According to DFT-r2SCAN, tetragonal RhPtCuAl6 [P4mm, No. 99] has a unit cell volume of 150.6 Å³ and a number of formula units Z of 1. According to rigid-ion Morse (force field), monoclinic GeSi3O8 [P2/m, No. 10] has a conventional cell volume (12 atoms) of 103.3 Å³ and a volume per atom of 8.606 Å³. According to DFT-r2SCAN, trigonal Hg3SeTe2 [P3m1, No. 156] has a cell volume (Z = 2) of 403.6 Å³ and a volume per atom of 33.64 Å³. At the SevenNet-l3i5 (machine-learned potential) level, tetragonal ZrTiCu [P4/mmm, No. 123] shows a volume of the conventional unit cell (Z = 2) of 104.8 Å³. According to r2SCAN+U, tetragonal Sr5Mn5O13 [P4/m, No. 83] has a cell volume (Z = 1) of 283.4 Å³ and a volume per atom of 12.32 Å³. According to PET-MAD-S 1.6 (machine-learned potential), monoclinic HfSn2TiS8 [C2/m, No. 12] has a unit cell volume (24 atoms) of 544.3 Å³ and a volume per atom of 22.68 Å³. At the r2SCAN+D3(BJ) level, orthorhombic CrS2 [Fmm2, No. 42] shows a unit cell volume (12 atoms) of 195.5 Å³ and a volume per atom of 16.29 Å³. According to DFT-PBEsol, orthorhombic Ta3HfO8 [Cmmm, No. 65] has a unit cell volume of 246.2 Å³, a number of formula units Z of 2 and a volume per atom of 10.26 Å³. At the MACE-MPA-0 (machine-learned potential) level, Eu2SrIrO6 [Fm-3m] shows a volume of the unit cell (Z = 4) of 613.8 Å³. At the DFT-r2SCAN level, rhombohedral CaRuCu2 [R3m, No. 160] shows a unit cell volume (hexagonal axes) of 226.0 Å³ and a number of formula units Z of 3. At the DFT-PBEsol level, Li5HCl4 [I4/mmm] shows a cell volume V (20 atoms) of 301.9 Å³ and a volume per atom of 15.10 Å³. At the DFT-r2SCAN level, Ti4Si2CN [P-3m1] shows a unit cell volume of 100.4 Å³ and a number of atoms in the cell of 8. According to AM05, CdIn2S4 [Fd-3m] has a unit-cell volume (Z = 8) of 1288 Å³. At the vdW-DF3-opt2 level, orthorhombic CdZn2S2Se [Imm2, No. 44] shows a unit cell volume (12 atoms) of 268.3 Å³. According to DFT-r2SCAN, orthorhombic SrRhPtAl5 [Imm2, No. 44] has a unit cell volume of 301.9 Å³ and a number of atoms in the cell of 16. At the DFT-r2SCAN level, rhombohedral Ba4MgSe5 [R-3m, No. 166] shows a conventional cell volume (hexagonal axes, Z = 3) of 993.2 Å³ and a volume per atom of 33.11 Å³.